Simulation summary

When Ba3FeWN5 (No. 58) is calculated with DFT (r2SCAN), the ρ is 5.88 g/cm^3, the energy relative to competing phases is 18 meV/atom and the cohesive energy is 5.19 eV atom⁻¹.
We ran DFT (r2SCAN) on Sr2YAlO5 (No. 123) and found that its ρ is 5.20 g/cm^3, its energy relative to competing phases is 78 meV/atom and its cohesive energy is 6.14 eV atom⁻¹.
Experimentally, VO2 (monoclinic, P21/c) has a density of 4.65 g/cm³ (X-ray density). When VO2 (No. 141) is calculated with r2SCAN+U, the ρ is 4.19 g/cm^3.
When Heusler Co2MnGa (Fm-3m) is calculated with DFT (r2SCAN), the ρ is 8.80 g/cm^3, the energy relative to competing phases is 1 meV/atom, the cohesive energy is 4.10 eV atom⁻¹ and the electronic DOS g(EF) is 0.60 per eV per atom.